Simulation summary

According to HSE, Sr3Th3PuN8 in R-3m has a computed min. direct gap of 2.08 eV. At the r²SCAN shifted to the HSE06 gap level, CsCaP3O9 in No. 62 shows an E_onset (direct absorption, α = 1/μm) of 8.14 eV, a computed onset–gap separation (E_onset − E_gap) of 0.99 eV, an E_onset (direct absorption, α = 10/μm) of 9.15 eV, an absorption coefficient at 589 nm from direct transitions of 0.00 per μm and an ideal solar cell efficiency η (thickness L = 0.5 μm, direct absorption) of 0.0 %.